First-principles data

Task: estimate the r2SCAN+rVV10 result for ZnSnS [P21].
Answer: conventional cell volume (78 atoms) 1930 Å³ and volume per atom 24.75 Å³

Q: What does GGA-PBEsol give for W [Fm-3m]?
A: The conventional cell volume (4 atoms) is 64.02 Å³.

Q: What does r²SCAN give for Ca2ScAsO6 [R-3]?
A: The conventional cell volume (hexagonal axes, Z = 3) is 336.9 Å³.

Q: What does Stillinger-Weber (force field) give for Cd7S3Se2Te2 [Imm2]?
A: The conventional cell volume (Z = 2) is 785.4 Å³ and the volume per atom is 28.05 Å³.